DFT results

| Crystal | Space group | Theory | Result |
|---|---|---|---|
| Rh2CuGe | Fm-3m | DFT (r2SCAN) | shear modulus 78.2 GPa; Young's modulus 210 GPa; Poisson ratio 0.34; density 10.9 g/cm³; hydrostatic bulk modulus 226 GPa; universal anisotropy index 0.27 |
| La2NiRhO6 (lanthanum nickel rhodium oxide) | P2_1/c, monoclinic | r²SCAN+U | energy above hull 0.0 meV/atom; density 7.24 g/cm³ |